First-principles data

formula	space group	theory	remark	result
ZrCr2–diamond(001) interface	-	r2SCAN	-	interface energy 2.89 J/m²
MgB12H9 (100)	C2, monoclinic	r2SCAN	-	surface energy 0.94 J/m2
Pr2PuN4	Pbam, orthorhombic	r2SCAN shifted to the HSE06 gap	4f levels left out	onset of direct absorption at 10 per μm 1.91 eV; efficiency of an ideal solar cell 0.5 μm thick by direct absorption 24.1 %
ZrSeS on MoSSe	-	r2SCAN+rVV10	-	binding energy 15.6 meV/Å²; spacing 3.45 Å; interface dipole 0.0711 eV